## MgLaRhSi2 (I-4m2)
r²SCAN+rVV10 results
cell volume V: 187.0 Å³
number of formula units Z: 2

## Hf₂Au₃Cu (P4mm)
PET-MAD-S 1.6 (machine-learned potential) results
volume of the conventional unit cell (6 atoms): 106.0 Å³

## H-phase Ti₂AlC
MS2 results
cell volume: 110.5 Å³
number of formula units Z: 2

## TiZrC2 (P4/nmm)
SevenNet-l3i5 (machine-learned potential) results
cell volume V: 93.84 Å³
number of formula units Z: 2
volume per atom: 11.73 Å³

## Ba₃ZnCdSb₄ (Cm)
r²SCAN+D4+SOC results
cell volume V (Z = 2): 615.0 Å³
volume per atom: 34.17 Å³

## Pb2FeBiO6 (Fm-3m)
AM05 results
remark: doubtful
unit cell volume (Z = 4): 538.3 Å³

## CsRbPb₂F₆ (R3)
r²SCAN results
unit cell volume (hexagonal axes): 641.4 Å³
number of formula units Z: 3
volume per atom: 21.38 Å³

## Fr₂NaMoF₆ (Fm-3m)
r²SCAN+U results
unit cell volume: 723.6 Å³
number of atoms in the cell: 40